First-principles data

[MACE-MPA-0 (machine-learned potential)] KLiTa2O6 (Pmm2, no. 25): conventional cell volume = 130.0 Å³, number of atoms in the cell = 10, volume per atom = 13.00 Å³
[DFT-r2SCAN] CuTiO2 (R3m, no. 160): cell volume (hexagonal axes) = 120.8 Å³, number of formula units Z = 3, volume per atom = 10.06 Å³
[PBE+D3(BJ)] Al2TeSe (R3m, no. 160): unit-cell volume (hexagonal axes) = 329.2 Å³, number of formula units Z = 3
[DFT (LDA)] Co (Fm-3m): unit cell volume = 40.75 Å³, number of atoms in the cell = 4
[DFT-PBEsol] BaCa2Ag3O6 (C2/m, no. 12): unit-cell volume (Z = 2) = 342.7 Å³
[DFT (LDA)] HfPtPd2 (I4/mmm, no. 139): unit-cell volume (Z = 2) = 121.6 Å³
[PET-OMat-S (machine-learned potential)] TiMo4 (R-3m, no. 166): unit cell volume (hexagonal axes, 15 atoms) = 244.2 Å³
[DFT-r2SCAN] NaAlSi2S6 (Cc, no. 9): unit cell volume = 940.0 Å³, number of formula units Z = 4, volume per atom = 23.50 Å³